DFT results

When Mn1 Ru1 V2 (Fm$\bar{3}$m, cubic) is calculated with r²SCAN, the energy of formation is -0.3 eV/atom.

When Pt3 S1 Se4 Te1 (P1, triclinic) is calculated with r²SCAN+D3(BJ), the energy of formation is -0.4 eV/atom.

We ran r²SCAN on Au1 Cd1 In1 (R$\bar{3}$m, rhombohedral) and found that its energy of formation is -0.3 eV/atom.

When SrAgAu (P-6m2) is calculated with r²SCAN, the energy of formation is -0.6 eV/atom.

When Ga2 Se1 Si1 (Pna2$_1$, orthorhombic) is calculated with r²SCAN, the energy of formation is -0.3 eV/atom.

When ZrVPt4Ga2 (P-3m1) (2 + 2 superlattice) is calculated with r²SCAN, the energy of formation is -0.8 eV/atom.

When Ba1 Ca1 N3 Ta1 (C2/c, monoclinic) is calculated with r²SCAN, the energy of formation is -1.4 eV/atom.

When F6 K1 Na1 Ti1 (P312, trigonal) is calculated with r²SCAN, the energy of formation is -3.5 eV/atom.